DFT results

orthorhombic GdMoB4 (#55) by harmonic phonons (r2SCAN, with PBEsol+U's Born charges) => r2SCAN-calculated energy of zero-point motion 86.5 meV atom⁻¹, maximum phonon wavenumber at the r2SCAN level 860 cm⁻¹, lowest r2SCAN vibrational frequency among modes that double the unit cell (negative for an imaginary mode) 70 cm⁻¹, band-edge frequency ratio f_upper/f_lower of the first phononic bandgap calculated with r2SCAN (1 if no gap exists) 1.24, C_V per unit volume at 298 K (r²SCAN, harmonic) 2.539 MJ/(m³·K)